## ZrTiO4 (space group I41/amd)
HSE06 results
unit cell volume: 292.8 Å³
number of atoms in the cell: 24

## α-diplatinum silicide
r2SCAN+rVV10 results
unit cell volume: 91.80 Å³
number of formula units Z: 2

## Nb₃CrAl₂Si₂ (space group P3m1)
PBEsol results
conventional cell volume (Z = 1): 131.8 Å³
volume per atom: 16.48 Å³

## Ni4CoPdSe8 (space group F-43m)
r²SCAN results
unit cell volume (56 atoms): 1033 Å³

## TiPtCu (space group P4/nmm)
vdW-DF2 results
volume of the unit cell (Z = 2): 96.48 Å³
volume per atom: 16.08 Å³

## K₂(N₃)I (space group P4/mbm)
r²SCAN results
unit cell volume (Z = 2): 284.9 Å³
volume per atom: 23.74 Å³

## CoAl2 (space group Fm-3m)
r²SCAN results
unit-cell volume (12 atoms): 176.9 Å³

## YPd₃P₂ (space group C2/m)
r²SCAN results
unit cell volume (36 atoms): 591.1 Å³